Cr3S4-type Co3Se4; PET-OMat-S (machine-learned potential); cell volume (14 atoms): 226.0 Å³
monoclinic ZrRb2ClI3Br2 in Cm; PET-OMat-S (machine-learned potential); cell volume: 758.0 Å³; number of formula units Z: 2